YLu2TaO7 [Cmcm] was studied in HSE06, where its cell volume V (Z = 4) equals 563.0 Å³. Li2CdSiTe2Se2 [No. 5] was studied in r2SCAN, where its cell volume V equals 432.4 Å³ and its number of atoms in the cell equals 16. YAlO3 perovskite was studied in r2SCAN+rVV10, where its cell volume V (20 atoms) equals 202.2 Å³ and its volume per atom equals 10.11 Å³. Within PBEsol, Ba2AlBiO6 [No. 225] is found to have a cell volume V (40 atoms) of 532.9 Å³. HfCuGa2 [No. 63] was studied in r2SCAN, where its cell volume V (16 atoms) equals 250.3 Å³. AgO [C2/c] was studied in PBEsol (remark: doubtful: it relaxed to a cell whose proportions differ from the given one's by over 8%), where its cell volume V equals 233.7 Å³ and its number of formula units Z equals 8. KSiBO4 [No. 173] was studied in r2SCAN, where its cell volume V equals 163.1 Å³, its number of formula units Z equals 2 and its volume per atom equals 11.65 Å³. Within AM05, NaScBi2As2 [No. 25] is found to have a cell volume V of 152.8 Å³, a number of formula units Z of 1 and a volume per atom of 25.46 Å³. Within PBEsol, SrReO3 [No. 186] is found to have a cell volume V of 142.6 Å³ and a number of atoms in the cell of 10. Within r2SCAN, CaMgSc4In6 [No. 12] is found to have a cell volume V (Z = 2) of 558.5 Å³. Ra2ScGaO5 [No. 63] was studied in r2SCAN, where its cell volume V equals 575.6 Å³, its number of atoms in the cell equals 36 and its volume per atom equals 15.99 Å³. Within HSEsol, diamond-cubic Ge [Fd-3m] is found to have a cell volume V of 178.7 Å³, a number of atoms in the cell of 8 and a volume per atom of 22.34 Å³.